Calculated properties

crystal  space group  system  method  E_form [eV per atom]
Mg₈Zn₇Si₁₇As₃₂  I-4, No. 82  nonmagnetic calculation  r²SCANh  -0.31
SrIrPdGaSn  P4/nmm, No. 129  -  r²SCAN  -0.65
NbFeRhGa  F-43m  -  r²SCAN  -0.40
Sn₆ON₇  R3m, No. 160  -  r²SCAN  -0.05
Zr₃NbV₄Ge₄  I4mm, No. 107  -  GGA-PBEsol  -0.68
BaYCuFeO₅  P4mm, No. 99  -  r²SCAN+U  -2.49
Ga₅P₂As₃  R3m, No. 160  -  r²SCAN+rVV10  -0.46
Fr2PaCl6  P-3m1  -  r²SCAN+rVV10  -2.41